When hexagonal CFGaO3 in P63mc, hexagonal is calculated with r2SCAN+rVV10, the cell volume V (Z = 2) is 154.4 Å³.
We ran PET-OMAD-S (machine-learned potential) on orthorhombic CSn3 in Pmn21, orthorhombic and found that its unit-cell volume is 191.6 Å³ and its number of formula units Z is 2.